Calculated properties

Q: What does r2SCAN give for the dilute limit of Zn doping in MnCu7 [Fm-3m] (remark: it replaces Mn; with a chemical potential of -0.18 eV for the replaced atom)?
A: The dissolution energy from the elemental solute is -0.60 eV.

Q: What does r2SCAN give for Mg2Pd2Zn3 [C2/m]?
A: The Bader volume averaged over Mg sites is 6.4 Å^3, the Bader volume averaged over Pd sites is 24.8 Å^3 and the Bader volume averaged over Zn sites is 17.0 Å^3.

Q: What does r2SCAN+rVV10 give for amorphous Si36.2Ca4.5O24.3N35 (remark: a learned potential made the glass)?
A: The specific heat capacity in the harmonic approximation at 500 K is 0.943 kJ/(kg K) and the specific heat capacity in the harmonic approximation at 600 K is 1.01 kJ/(kg K).

Task: estimate the r2SCAN result for BaZr4(PO4)6 [R-3].
Answer: distance between the nearest phosphorus and oxygen atoms 1.53 Å, distance between the nearest zirconium and oxygen atoms 2.03 Å and distance between the nearest barium and oxygen atoms 2.75 Å

Q: What does r2SCAN give for Y2CrO6 [C2/c]?
A: The Vzz(Y) is 7.39 ×10²¹ V/m², the yttrium electric field gradient (EFG) asymmetry parameter is 0.40, the Vzz(Cr) is -1.82 ×10²¹ V/m², the chromium electric field gradient (EFG) asymmetry parameter is 0.66, the absolute value of eQV_zz/h at the chromium nucleus is 6.60 MHz and the highest ν_NQR(Cr) is 3.53 MHz.

Task: estimate the r2SCAN+rVV10 result for MgCd4S5 [I-4m2].
Answer: calculated bandgap energy 1.87 eV

Task: estimate the HSE06 result for F on O's site in K4Nb8SiO18(PO4)4 [P-4m2] (site 2g at 0 0.5 0.75) (remark: By its imaginary polar vibration the perfect crystal would distort at 0 K, and these numbers are for the undistorted form).
Answer: (+1/0) defect level above the top of the valence band 3.48 eV and (+1/0) defect level below the bottom of the conduction band 0.00 eV

Task: estimate the r2SCAN+U result for CsSr2Cr2F11 [I4/mmm].
Answer: mean atomic volume 15.8 Å3/atom

Task: estimate the r2SCAN+U and HSE06 result for NaNi(SO4)F·2H2O [P2_1/m].
Answer: electronic dielectric constant 2.38, ε_ion 3.87, optical refractive index 1.54, birefringence Δn 0.042, R (below Eg) 0.046 and electronic part of the polarisability (αel) 10.0 Å³ per formula unit

Q: What does r2SCAN+rVV10 give for K9Fe2S7 [P2_13]?
A: The Pugh's ratio B/G is 2.13, the P-wave velocity VP is 4.24 km/s, the transverse elastic wave velocity vt is 2.28 km/s, the Debye-averaged speed of sound is 2.54 km/s, the Debye temperature θD is 251 K and the minimum lattice contribution to the thermal conductivity is 0.54 W/m·K.

Task: estimate the r2SCAN+rVV10 shifted to the HSE06 gap result for MgCdTe2 [Pmn21].
Answer: long-wavelength index of refraction 2.45, electronic dielectric constant 6.01, refractive index at 589 nm 2.68, birefringence Δn at long wavelengths 0.011, optical anisotropy Δn (589 nm) 0.020 and threshold energy for direct absorption of 1 per micrometer 2.44 eV

Q: What does r2SCAN give for La3Pd4Zn4 [Immm]?
A: The pressure dependence ∂νi/∂P of the highest-frequency vibration is 3.7 cm-1/GPa, the Grueneisen coefficient of the highest-lying vibrational mode is 1.71, the minimum mode Grüneisen parameter γ_min (ω ≥ 50 cm-1) is 0.4 and the B is 86 GPa.

Task: estimate the HSE06 with spin–orbit coupling result for electrons in TiRuGe [Ima2].
Answer: maximum S²σ/τ at 600 K 0.15 ×10¹⁰ W/(m K² s) and maximum S²σ/τ at 900 K 0.96 ×10¹⁰ W/(m K² s)

Task: estimate the LDA result for In at the Ga position (In_Ga) in NiGaSn [F-43m] (1 in 8) (remark: doubtful: it includes the strain energy of another functional's geometry).
Answer: ΔE_sub 0.33 eV

Task: estimate the HSE06 result for a H interstitial defect paired with Si at the B position (H_i–Si_B) in BN [F-43m].
Answer: pairing energy (positive means attraction) for p-type limit, EF = Ev -0.68 eV, pairing energy (positive means attraction) for EF = Ev + Eg/2 0.16 eV, pairing energy (positive means attraction) for n-type limit, EF = Ec 2.13 eV and pairing energy (positive means attraction) for neutral pair from neutral constituents 4.05 eV

Task: estimate the r2SCAN result for Ca2MnIr4Ge3 [P-4m2].
Answer: magnitude of the spin contribution to the manganese magnetic moment in the presence of SOC 3.61 μ_B